First-principles data

PBEsol+D3(BJ) predicts that SrCaAsI (Pmm2) has a cell volume (4 atoms) of 165.9 Å³.
r2SCAN+rVV10 predicts that SbB₂CO₆ (P1) has a cell volume (Z = 8) of 988.8 Å³.
SevenNet-0 (machine-learned potential) gives Pd₂Pt₂Cu (Cmcm) a cell volume (20 atoms) of 295.5 Å³.
r2SCANh gives HgCd3Te4 (P-43m) a cell volume of 280.6 Å³ and a number of atoms in the cell of 8.
PET-OMAD-S (machine-learned potential) predicts that GeSc₂Se₂Te₂ (Pmm2) has a cell volume (Z = 2) of 357.2 Å³.
HSE gives CdAlSiN₃ (P2₁) a cell volume (12 atoms) of 135.5 Å³ and a volume per atom of 11.29 Å³.
GFN1-xTB (tight binding) predicts that InGaP₂ (P3m1) has a cell volume (4 atoms) of 96.46 Å³ and a volume per atom of 24.11 Å³.
r²SCAN gives Bi₃O₄F (C2) a cell volume (Z = 4) of 564.5 Å³.
r2SCAN+rVV10 predicts that cadmium gallium selenide (CdGa₂Se₄) (C222₁) has a cell volume of 728.8 Å³, a number of formula units Z of 4 and a volume per atom of 26.03 Å³.
GGA-PBEsol gives LaPt₅ (P6/mmm) a cell volume of 109.7 Å³ and a number of atoms in the cell of 6.
r2SCAN+U predicts that double perovskite Gd₂ZnTiO₆ has a cell volume (20 atoms) of 233.2 Å³ and a volume per atom of 11.66 Å³.
PET-OMAD-S (machine-learned potential) gives SnPb₂SiO₈ (Cmmm) a cell volume of 286.9 Å³ and a number of formula units Z of 2.
DFT-LDA predicts that C4H4GaI3N2 (P-1) has a cell volume of 501.4 Å³ and a number of formula units Z of 2.
GGA-PBEsol gives HfZrCN (R3m) a cell volume (hexagonal axes) of 145.3 Å³ and a number of atoms in the cell of 12.
r2SCAN+U+rVV10 predicts that Sr₂VO₃Br (Pmmn) has a cell volume (14 atoms) of 233.4 Å³ and a volume per atom of 16.67 Å³.
HSE predicts that CdZn₃Te₄ (P4̄3m) has a cell volume of 244.3 Å³, a number of formula units Z of 1 and a volume per atom of 30.54 Å³.